First-principles data

Q: What does r2SCAN+rVV10 give for Po3Se4 [R-3m]?
A: The plasma frequency along the a axis is 7.52 eV, the plasma frequency along the b axis is 7.52 eV, the intraband plasma frequency for c-axis polarisation is 4.83 eV and the largest principal plasma frequency is 7.52 eV.